[r2SCAN+rVV10] Cs2GdTbTe4 in P-3m1: conventional cell volume = 313.3 Å³, number of atoms in the cell = 8
[HSE06] Ag3Al4Ti in #123: conventional cell volume = 131.9 Å³, number of formula units Z = 1
[PBEsol] L10 NiPt: conventional cell volume (Z = 1) = 25.69 Å³, volume per atom = 12.85 Å³
[PET-OMat-S (machine-learned potential)] Ge3Ti in #223: conventional cell volume (8 atoms) = 137.2 Å³
[r²SCAN] NbS12Y6 in #148: conventional cell volume (hexagonal axes, Z = 3) = 1337 Å³, volume per atom = 23.45 Å³
[HSE06+D3] CuCd2AlTe4 in Pmn21: conventional cell volume (16 atoms) = 474.9 Å³
[HSE06] ordered AlAs0.75Sb0.25 in #6: conventional cell volume = 195.1 Å³, number of atoms in the cell = 8
[r²SCAN] ordered ScPt2Si0.5Ge0.5 in #38: conventional cell volume = 259.9 Å³, number of atoms in the cell = 16
[HISS+SOC] Al2Nb in #191: conventional cell volume = 48.02 Å³, number of formula units Z = 1, volume per atom = 16.01 Å³
[SevenNet-l3i5 (machine-learned potential)] AgKO2 in #63: conventional cell volume = 322.4 Å³, number of atoms in the cell = 16
[r²SCAN] F5HfLi in #15: conventional cell volume (Z = 4) = 414.4 Å³, volume per atom = 14.80 Å³
[r2SCAN+rVV10] HfPtS2Se2 in #12: conventional cell volume = 273.5 Å³, number of formula units Z = 2, volume per atom = 22.79 Å³
[PBEsol] GeO8Ti3 in #10: conventional cell volume (Z = 1) = 121.7 Å³
[PBE] MnOSSr in #47: conventional cell volume = 78.04 Å³, number of atoms in the cell = 4
[PBE+D3(BJ)] Mo2SeTe3 in P3m1: conventional cell volume = 137.7 Å³, number of formula units Z = 1
[r2SCAN+rVV10] AuNiSn2 in #164: conventional cell volume = 77.06 Å³, number of formula units Z = 1, volume per atom = 19.26 Å³